Calculated properties

Formula  Space group  Method  Result
Hf4SnC2Te  P-6m2, no. 187  r²SCAN  states at the Fermi level 0.28 per eV per atom
C6H4N2O7  P2_1, no. 4  HSE  theoretical band gap 3.1 eV